First-principles data

crystal & space group & method & remark & result \\
\hline
chalcopyrite AgInS2 & I-42d & r2SCAN+rVV10 & - & volume of the conventional unit cell 387.8 Å³; number of atoms in the cell 16 \\
bismuth aluminum oxide (Bi₃AlO) & Pm3̄m, no. 221 & HSE & - & volume of the conventional unit cell 118.2 Å³; number of formula units Z 1; volume per atom 23.65 Å³ \\
lithium magnesium palladium arsenide (Li₂MgPd₂As₂) & R3̄m, no. 166 & r²SCAN & - & volume of the conventional unit cell (hexagonal axes, Z = 3) 354.5 Å³; volume per atom 16.88 Å³ \\
MgCaSbI & R3̄m, no. 166 & MACE-MPA-0+D3(BJ) (machine-learned potential) & - & volume of the conventional unit cell (hexagonal axes) 788.7 Å³; number of formula units Z 6; volume per atom 32.86 Å³ \\
Sr-Ni-Al compound SrNiAl₂ & Cmcm, no. 63 & r²SCAN & - & volume of the conventional unit cell 333.6 Å³; number of formula units Z 4 \\
WPtPd & Imm2 & r²SCAN & - & volume of the conventional unit cell 90.32 Å³; number of atoms in the cell 6; volume per atom 15.05 Å³ \\
gadolinium vanadium oxide (Gd₈V₇O₂₄) & P1̄, no. 2 & r2SCAN+U & - & volume of the conventional unit cell (39 atoms) 456.3 Å³ \\
titanium copper gallium carbide (Ti₄CuGaC₂) & P6̄m2, no. 187 & GGA-PBEsol & - & volume of the conventional unit cell (8 atoms) 103.8 Å³; volume per atom 12.97 Å³ \\
BN & F4̄3m, no. 216 & GGA-PBE & - & volume of the conventional unit cell (8 atoms) 47.61 Å³ \\
Sc-Co-Ga compound Sc₃Co₂Ga & P4/mmm, no. 123 & HSE & - & volume of the conventional unit cell (6 atoms) 104.0 Å³ \\
Co-Ir compound Co₄Ir & I4/m, no. 87 & r²SCAN & - & volume of the conventional unit cell (10 atoms) 117.9 Å³ \\
HfZrO4 & C2/m & GGA-PBE & - & volume of the conventional unit cell (24 atoms) 346.8 Å³; volume per atom 14.45 Å³ \\
Sn₃SiGe & R3m, no. 160 & GGA-PBEsol & - & volume of the conventional unit cell (hexagonal axes) 873.3 Å³; number of formula units Z 6 \\
chiolite Al₃Na₅F₁₄ & - & r2SCAN+D3 & - & volume of the conventional unit cell (44 atoms) 493.2 Å³ \\
Mg4Mn4Si3Ge & I4mm & r²SCAN & not the ground state & volume of the conventional unit cell 382.6 Å³; number of formula units Z 2; volume per atom 15.94 Å³ \\
Cr-Co compound Cr₂Co & Fd3̄m, no. 227 & mBEEF & - & volume of the conventional unit cell 260.4 Å³; number of formula units Z 8; volume per atom 10.85 Å³ \\